Computed values

* Sb₂Te₅ in C2/m, monoclinic: r²SCAN+rVV10 cell volume (14 atoms) 548.4 Å³, volume per atom 39.17 Å³
* NaSbF₆ in Fm3̄m, cubic: rev-vdW-DF2 cell volume 606.8 Å³, number of atoms in the cell 32
* InGa₃Sb₄ in P4̄3m, cubic: PBEsol cell volume 240.6 Å³, number of formula units Z 1
* Mg₂ScCd in I4/mmm, tetragonal: PBEsol cell volume (16 atoms) 341.6 Å³
* NaZnSi in P4/nmm, tetragonal: r2SCAN cell volume (Z = 2) 117.5 Å³, volume per atom 19.59 Å³
* CaLaGa₄ in F4̄3m, cubic: HSE06 cell volume 513.3 Å³, number of atoms in the cell 24
* matlockite PbFCl: PET-MAD-S 1.6 (machine-learned potential) cell volume 123.0 Å³, number of formula units Z 2
* γ-GeSe in P63mc: rVV10 cell volume (8 atoms) 203.3 Å³, volume per atom 25.41 Å³
* AgCd₂(BO₃)₂ in P1̄, triclinic: r2SCAN cell volume (Z = 1) 130.2 Å³
* LiCr₅Se₈ in R3m, rhombohedral: r2SCAN cell volume (hexagonal axes, 84 atoms) 1775 Å³
* SrInVF₆ in P312, trigonal: PBEsol cell volume 163.2 Å³, number of atoms in the cell 9, volume per atom 18.13 Å³
* Cu₂HfSTe₂ in C2/m, monoclinic: r2SCAN cell volume (Z = 4) 557.2 Å³
* Mo₂MnSi₂ in P4/mbm, tetragonal: r2SCAN cell volume 140.4 Å³, number of atoms in the cell 10
* CuZn₉O₁₀ in P1, triclinic: r²SCAN+U+rVV10 cell volume 233.2 Å³, number of atoms in the cell 20, volume per atom 11.66 Å³
* In₃SbS₄ in Pnma, orthorhombic: r²SCAN+rVV10 cell volume (32 atoms) 817.0 Å³
* BaPd₂Sn₂ in P4/nmm, tetragonal: r2SCAN cell volume (Z = 2) 245.0 Å³
* Sc₃SbSe₂Te₄ in Pm, monoclinic: rev-vdW-DF2 cell volume 282.2 Å³, number of atoms in the cell 10
* SrHfAs₂O₈ in P3̄m1, trigonal: r2SCAN cell volume 181.3 Å³, number of atoms in the cell 12, volume per atom 15.10 Å³
* Zr₁₀AlSb₆O in P3̄1m, trigonal: r2SCAN cell volume 372.1 Å³, number of formula units Z 1, volume per atom 20.67 Å³
* B₂NP in P4̄m2, tetragonal: r²SCAN+D3(BJ) cell volume (8 atoms) 68.21 Å³
* S in Pbam, orthorhombic: PBE+D3(BJ) cell volume 82.50 Å³, number of atoms in the cell 4
* Sr₂SeI₂ in P3̄m1, trigonal: PET-OMAD-S+D3(BJ) (machine-learned potential) cell volume 176.0 Å³, number of atoms in the cell 5, volume per atom 35.19 Å³
* Ti₂TaNbC₃ in Cm, monoclinic: PET-OMat-S (machine-learned potential) cell volume 169.2 Å³, number of atoms in the cell 14
* Cu₃Mn₂Cl₁₀ in C2/m, monoclinic: r2SCAN cell volume 651.3 Å³, number of atoms in the cell 30
* Ba₆Bi₂Mg₂Te₅ in R3̄m, rhombohedral: r²SCAN+rVV10 cell volume (hexagonal axes, 45 atoms) 1804 Å³, volume per atom 40.09 Å³
* cotunnite (PbCl₂) in Pnma, orthorhombic: PBEsol cell volume 307.6 Å³, number of atoms in the cell 12
* BeP₂ in I4₁/amd, tetragonal: r²SCAN+rVV10 cell volume (12 atoms) 186.8 Å³
* ordered Mg₀.₈Cd₀.₂O in I4/mmm, tetragonal: SevenNet-l3i5 (machine-learned potential) cell volume (20 atoms) 213.2 Å³, volume per atom 10.66 Å³
* Hf2(CN2)N2 in P-3m1: HSE06 cell volume 86.17 Å³, number of atoms in the cell 7
* ordered MoSe₀.₇₅S₁.₂₅ in Cm, monoclinic: r²SCAN+D3(BJ) cell volume (24 atoms) 452.7 Å³, volume per atom 18.86 Å³
* In₂GaAs₃ in I4̄m2, tetragonal: PBE cell volume (12 atoms) 331.0 Å³, volume per atom 27.58 Å³
* Na₂ZnGe₂Se₆ in I4/mcm, tetragonal: rev-vdW-DF2 cell volume 1144 Å³, number of formula units Z 4